Calculated properties

With PBE, we obtain for Cu3As [Pm-3m, cubic] a cell volume V (4 atoms) of 53.40 Å³. With PBEsol, we obtain for ZrTiGe2O8 [Immm, orthorhombic] a volume of the conventional unit cell (24 atoms) of 252.6 Å³. Calculations on Ca2Ir2In3Ga [Cm, monoclinic] with r2SCAN yield a unit-cell volume of 345.0 Å³, a number of formula units Z of 2 and a volume per atom of 21.56 Å³. With PBEsol, we obtain for Rb3TlSi2Se6 [P1, triclinic] a cell volume of 382.5 Å³ and a number of formula units Z of 1. Calculations on Rb2Mn3F12 [R-3m, rhombohedral] with r2SCAN+U yield a unit cell volume (hexagonal axes) of 766.5 Å³ and a number of atoms in the cell of 51. Calculations on Sn4ZrSTe9 [Cm, monoclinic] with rVV10 yield a cell volume V (30 atoms) of 975.0 Å³. Calculations on In2Ga2P3As [R3m, rhombohedral] with PBEsol yield a cell volume (hexagonal axes) of 559.6 Å³ and a number of formula units Z of 3. With PET-OMat-S (machine-learned potential), we obtain for Sr2Ir2CuSi3 [Amm2, orthorhombic] a volume of the conventional unit cell (Z = 2) of 307.7 Å³ and a volume per atom of 19.23 Å³. Calculations on BaCaTi2O6 [Amm2, orthorhombic] with MACE-MPA-0 (machine-learned potential) yield a volume of the conventional unit cell (20 atoms) of 253.4 Å³. With PBEsol, we obtain for Ba2PdWO6 [Fm-3m, cubic] a unit cell volume of 549.9 Å³ and a number of formula units Z of 4. Calculations on HfZrSi2O8 [I-4m2, tetragonal] with r2SCAN yield a unit cell volume (24 atoms) of 260.6 Å³. With PBE, we obtain for Cs3In4Bi4 [I4/mmm] a unit cell volume (22 atoms) of 931.9 Å³ and a volume per atom of 42.36 Å³.